Calculated properties

We ran HSE06 on Ca3PbSe4 (space group Pmmm, orthorhombic) and found that its volume of the unit cell (8 atoms) is 217.4 Å³. When TaS2F (space group Imma, orthorhombic) is calculated with r2SCAN, the unit-cell volume (Z = 4) is 370.3 Å³. When TaRuBe2 (space group Fm-3m, cubic) is calculated with r2SCAN, the volume of the conventional unit cell is 188.0 Å³ and the number of atoms in the cell is 16. We ran PBEsol on SrLi2Se2 (space group I41/amd) and found that its unit cell volume (20 atoms) is 494.3 Å³. We ran r2SCAN on LiAl3 (space group I4/mmm, tetragonal) and found that its cell volume V (16 atoms) is 256.3 Å³. We ran r2SCAN on SrIn4Ga3 (space group P4/mmm, tetragonal) and found that its cell volume is 199.8 Å³ and its number of atoms in the cell is 8. We ran PBEsol on Ti2WSi2 (space group P4/mbm, tetragonal) and found that its unit cell volume is 144.2 Å³ and its number of formula units Z is 2. We ran PET-MAD-S 1.6 (machine-learned potential) on InSbV2O8 (space group P2, monoclinic) and found that its unit cell volume is 227.6 Å³ and its number of formula units Z is 1. When HfTi3Si8 (space group Amm2, orthorhombic) is calculated with optB88-vdW, the volume of the conventional unit cell is 366.4 Å³, the number of atoms in the cell is 24 and the volume per atom is 15.26 Å³. When CrSbF6 (space group R-3, rhombohedral) is calculated with r2SCAN (remark: doubtful: two programs disagree under PBEsol), the unit cell volume (hexagonal axes) is 345.8 Å³, the number of formula units Z is 3 and the volume per atom is 14.41 Å³. We ran r2SCAN on MoCoGe (space group Pnma) and found that its unit cell volume is 158.4 Å³ and its number of atoms in the cell is 12. We ran WC on NaAgTe (space group P63/mmc, hexagonal) and found that its volume of the conventional unit cell is 153.4 Å³ and its number of formula units Z is 2. We ran MACE-MPA-0 (machine-learned potential) on ZnCdNi4O8 (space group F-43m, cubic) and found that its volume of the conventional unit cell is 605.5 Å³ and its number of formula units Z is 4. We ran r2SCAN on CrNb2N3 (space group P-62m) and found that its cell volume is 130.6 Å³ and its number of formula units Z is 2. When TiMoAl (space group F-43m, cubic) is calculated with LAK, the unit cell volume (12 atoms) is 234.8 Å³. When GdCoO3 (space group Pnma, orthorhombic) is calculated with r2SCAN+U, the unit cell volume is 211.8 Å³ and the number of formula units Z is 4. When Sn3N4 (tritin tetranitride) (space group I-43d, cubic) is calculated with PW91, the cell volume (Z = 4) is 428.0 Å³ and the volume per atom is 15.29 Å³. We ran r2SCAN on filled skutterudite NaCo4Sb12 and found that its unit-cell volume is 757.4 Å³ and its number of formula units Z is 2. When BeZn2Se3 (space group I-4m2, tetragonal) is calculated with LDA, the volume of the conventional unit cell is 237.1 Å³, the number of formula units Z is 2 and the volume per atom is 19.76 Å³. We ran PBEsol on SrNiSn2Pb (space group Imm2, orthorhombic) and found that its volume of the unit cell is 248.8 Å³ and its number of formula units Z is 2. When Sc3Bi2Te (space group P-62m, hexagonal) is calculated with r2SCAN+rVV10, the conventional cell volume (Z = 2) is 320.2 Å³. When EuLaZn3In (space group P3m1, trigonal) is calculated with MACE-MPA-0 (machine-learned potential), the volume of the conventional unit cell is 146.8 Å³ and the number of formula units Z is 1. We ran HSE06 on CaAg2Au3 (space group R3m, rhombohedral) and found that its volume of the unit cell (hexagonal axes) is 362.8 Å³ and its number of atoms in the cell is 18. We ran rSCAN on Mg2NbO3 (space group P-3m1, trigonal) and found that its cell volume (6 atoms) is 57.73 Å³. We ran PBEsol on Zr4GaB (space group P4/mcc, tetragonal) and found that its unit cell volume is 213.7 Å³ and its number of atoms in the cell is 12. We ran PBEsol on InAlSb2 (space group P3m1, trigonal) and found that its unit cell volume (4 atoms) is 127.4 Å³. When Sc3InAl2N6 (space group C2, monoclinic) is calculated with PBEsol, the cell volume (Z = 2) is 251.9 Å³. When CoSi (cobalt monosilicide) (space group Pmmn, orthorhombic) is calculated with PET-OMat-S (machine-learned potential), the unit-cell volume (4 atoms) is 44.67 Å³. When TlYI4 (space group P21/c, monoclinic) is calculated with r2SCAN, the cell volume is 1064 Å³ and the number of formula units Z is 4. We ran r2SCAN+rVV10 on MgCoCuZn2As3 (space group Pmm2, orthorhombic) and found that its cell volume V (16 atoms) is 278.7 Å³. When NaCuO (space group I4/mmm, tetragonal) is calculated with RPBE, the unit cell volume is 399.3 Å³ and the number of formula units Z is 8. When Fe8Ni2In3Ga (space group Pm, monoclinic) is calculated with PET-OMat-S (machine-learned potential), the unit cell volume (14 atoms) is 190.2 Å³.